Mo2RhRu3Si2 (I4mm, #107) was studied in r2SCAN+SOC, where its unit cell volume (16 atoms) equals 215.0 Å³.